Computed values

DFT (r2SCAN) run on monoclinic NaAuAs2I8 [C2] finished: unit cell volume (24 atoms) = 960.7 Å³, volume per atom = 40.03 Å³